With r²SCAN+SOC, we obtain for Fe5Pt6Zn intermetallic [C2/m, monoclinic] a spin contribution to the magnetization of 1.26 T.
Calculations on La2ZrFe9 intermetallic [R-3m, rhombohedral] with r²SCAN+SOC yield a spin contribution to the magnetization of 1.23 T.
Calculations on Fe2Rh4ZnGa [P4/mmm] with r²SCAN+SOC yield a spin contribution to the magnetization of 1.00 T.
With r²SCAN+SOC, we obtain for Ti5Co6Ni intermetallic [Immm, orthorhombic] a spin contribution to the magnetization of 0.42 T.